At the r²SCAN level, WCoP [Pnma] shows a W 5d partial density of states at the Fermi level per eV per W atom of 0.51, a Co 3d partial density of states at the Fermi level per eV per Co atom of 0.50 and a P 3p partial density of states at the Fermi level per eV per P atom of 0.057.

At the r²SCAN level, Sr2PdGa10 [I4/mmm] shows a Sr 4d partial density of states at the Fermi level per eV per Sr atom of 0.27, a Pd 4d partial density of states at the Fermi level per eV per Pd atom of 0.11, a Ga 4s partial density of states at the Fermi level per eV per Ga atom of 0.049 and a Ga 4p partial density of states at the Fermi level per eV per Ga atom of 0.24.

At the r²SCAN level, ScPtCuSn [F-43m] shows a Sc 3d partial density of states at the Fermi level per eV per Sc atom of 0.57, a Pt 5d partial density of states at the Fermi level per eV per Pt atom of 0.19, a Cu 3d partial density of states at the Fermi level per eV per Cu atom of 0.083, a Sn 5s partial density of states at the Fermi level per eV per Sn atom of 0.021 and a Sn 5p partial density of states at the Fermi level per eV per Sn atom of 0.22.

According to r²SCAN, Co2NbIn [Fm-3m] has a Co 3d partial density of states at the Fermi level per eV per Co atom of 0.16, a Nb 4d partial density of states at the Fermi level per eV per Nb atom of 0.37, an In 5s partial density of states at the Fermi level per eV per In atom of 0.004 and an In 5p partial density of states at the Fermi level per eV per In atom of 0.093.